r2SCAN predicts that Zr2Fe (space group I4/mcm) (no spin) has a ΔH$_f$ of 0.05 eV per atom.